Within r2SCAN, RhRu3 [Pmm2] is found to have a L* of 88, a CIELAB red-green coordinate a* of -2, a CIELAB b* of 0.00 and a chroma (C*_ab) of 2.
Ca3Ga4Rh2 [C2/m] was studied in r2SCAN, where its L* equals 77, its CIELAB red-green coordinate a* equals -1, its CIELAB b* equals 2 and its chroma (C*_ab) equals 3.